Within r²SCAN, Ni7Sc3Si4 (C2/m) is found to have an energy above hull of 48 meV/atom, a cohesive energy of 5.27 eV/atom, a states at Fermi level of 0.57 per eV per atom, an unenhanced Sommerfeld coefficient of 18.8 mJ/(mol K²) and a density of 5.93 g/cm³. amorphous Ti65Bi20Pb15 oxide was studied in r2SCAN+rVV10 (remark: a learned potential made the glass), where its vibrational entropy at 300 K equals 2.62 k_B per atom and its zero-point energy equals 65.5 meV/atom.